Simulation summary

Cr2Fe [Fmmm]
functional: MACE-MPA-0 (machine-learned potential)
unit cell volume: 139.2 Å³
number of atoms in the cell: 12
volume per atom: 11.60 Å³

Y4ZrRh3 [I4/mcm]
functional: r2SCAN
unit cell volume (Z = 4): 718.1 Å³